Computed values

compound  symmetry  system  method  remark  result
Sc4Pd3Ga  R-3m  neutral Ga vacancy, Ga-rich  r²SCAN  -  unrelaxed formation energy 2.19 eV; change of net moment 0.0 μB
orthorhombic CsCN₇ (cesium 5-azidotetrazolate)  P2₁2₁2₁  -  r²SCAN  -  gap slope with pressure -97.5 meV/GPa; calculated gap slope with log volume 1.06 eV; calculated least direct gap slope with log volume 0.68 eV; hydrostatic bulk modulus 10.8 GPa
AgIn3P2Te2  P-4m2  In vacancy, site 2f at 0.5 0.5 0.28  r2SCAN+rVV10 with HSE06 band edges  further charges may be stable  unpaired electrons (charge -1) 0.00; unpaired electrons (charge -2) 1
hexagonal LaRh₄Cu  P6̄m2  -  r²SCAN  -  electrons per atom (filled shells, La 5d) 2.1; band centre from the Fermi level (filled shells, La 5d) -2.55 eV; electrons per atom (filled shells, La 4f) 0.2; band centre from the Fermi level (filled shells, La 4f) -1.83 eV; electrons per atom (filled shells, Rh 4d) 8.2; band centre from the Fermi level (filled shells, Rh 4d) -2.49 eV
(102)-oriented tetragonal Mg₄TeSe₂S surface  I4̄2m  -  r²SCAN  -  surface ionization energy 6.15 eV
tetragonal Cu₂CdGeTe₄  I4̄2m  -  HSE06  -  volume 28.9 Å³/atom
tetragonal Y₂Pd₃AgSn₄  P4̄m2  -  r²SCAN  -  electrons per atom (filled shells, Sn 5s) 1.4; band centre from the Fermi level (filled shells, Sn 5s) -7.91 eV; electrons per atom (filled shells, Sn 5p) 2.9; band centre from the Fermi level (filled shells, Sn 5p) -3.12 eV
(112̄0)-oriented trigonal PtCoGe surface  P3m1  film 8.1 angstroms in thickness  HSE12s  -  density of states within about 0.2 eV of the Fermi level 0.304 states/eV per atom; spin polarisation near the Fermi level -22.79 %; largest spin moment on one atom 2.440 μB
rhombohedral CaTlTeI  R3m  two-dimensional (2D) nanosheet, 2-layer  LDA  -  cleavage energy 0.38 J/m2
monoclinic SrInAl  C2/m  -  r²SCAN  -  formation energy -0.45 eV/atom
tetragonal CsMn₄As₃  P4/mmm  -  r²SCAN  -  hole mass (in the ab plane) 0.65 m_e; hole mass (along c) 48 m_e
HfTi2AlN  Cmcm  interstitial He  r²SCAN  in a cell of 20 atoms  binding energy of one added He atom -2.95 eV; volume that one added He atom takes up 5.7 Å³
monoclinic LiCa₂ReN₄  P2₁/m  -  r²SCAN  -  elastic constant (C44) 45.5 GPa; elastic constant (C55) 66.9 GPa; elastic constant (C66) 7.6 GPa; elastic constant (C15) 0.6 GPa; elastic constant (C25) -3.5 GPa; elastic constant (C35) -9.2 GPa
trigonal TaNbCo₄  P3̄m1  -  PBEsol  -  density of states within about 0.4 eV of the Fermi level 1.427 states/eV per atom; spin polarisation near the Fermi level -5.79 %; shear modulus (Hill average) 106.2 GPa; elastic constant C11 423.8 GPa; elastic constant C12 155.2 GPa; elastic constant C13 176.0 GPa
TbMg(110) on PbTe(110)  -  -  r2SCAN+rVV10  this method failed a lab check: work of separation  work of separation 1.60 J/m²
(130)-oriented tetragonal Nb₃Ga surface  P4₂/n  -  r²SCAN  -  surface energy 2.20 J/m2
monoclinic barium magnesium disilicate  -  Si-on-Mg antisite defect, in the growth limit that most favours this defect  r2SCAN with HSE06 band edges  further charges may be stable  formation energy with Fermi level at valence band top (charge +2) -7.08 eV; formation energy with Fermi level at valence band top (charge +1) -1.91 eV; formation energy with Fermi level at valence band top (charge 0) 2.55 eV; formation energy with Fermi level at valence band top (charge -1) 8.87 eV; formation energy with Fermi level at valence band top (charge -2) 15.06 eV
C16H20MnN8O6  P-1  -  r2SCAN + SOC  -  magnetic anisotropy constant 0.0087 MJ/m³; magnetic anisotropy energy 0.025 meV per magnetic atom; spin magnetisation 0.13 T
rhombohedral KNa₂RuCl₆  R3  -  r2SCAN+rVV10  -  energy above hull 66 meV/atom; cohesive energy 3.38 eV/atom; density 2.65 g/cm³
Cu(001) on a berlinite-structured GaPO₄(011̄2) substrate  -  -  r2SCAN+rVV10  this method failed a lab check: a work of adhesion's change between two substrates  work of separation 0.89 J/m²; work of adhesion (at most twice the metal's surface energy) 0.89 J/m²; contact angle 124 degrees
orthorhombic Y₂Zn₂Sn  Cmmm  -  r²SCAN  -  field gradient Vzz (Y) -0.82 ×10²¹ V/m²; field gradient's asymmetry (Y) 0.28; field gradient Vzz (Zn) -4.58 ×10²¹ V/m²; field gradient's asymmetry (Zn) 0.41; quadrupole coupling size (Zn) 13.5 MHz; highest NQR line (Zn) 3.93 MHz
rhombohedral ZnAl₄As₄Se  R3m  calculated at 300 K  r²SCAN  -  frequency below which heat is carried (50%) 72 cm-1; frequency below which heat is carried (90%) 130 cm-1
tetragonal UAu₂Sn  I4/mmm  -  r²SCAN  -  interband ε2 (3 eV) 11; interband ε2 (5 eV) 7.1
rock-salt SnSe  Fm-3m  Co substituting for Sn, 1 in 16  SCAN+rVV10  -  net spin moment of the cell 3 μB; largest spin moment on one atom 2.417 μB